DFT results

Within r2SCAN, UFe₈Al₄ intermetallic (space group I4/mmm) is found to have a cell volume (26 atoms) of 360.9 Å³.
Within r2SCAN, the Ti-Nb-Au compound TiNbAu (space group P4/nmm, tetragonal) is found to have a volume of the conventional unit cell (6 atoms) of 103.4 Å³.
Within MACE-MPA-0 (machine-learned potential), Ni3Tl2SeS (space group R3m) is found to have a cell volume (hexagonal axes) of 397.3 Å³, a number of atoms in the cell of 21 and a volume per atom of 18.92 Å³.
TlIn$_{3}$H$_{4}$Se$_{4}$ (space group P1, triclinic) was studied in rVV10, where its unit cell volume (Z = 1) equals 302.6 Å³.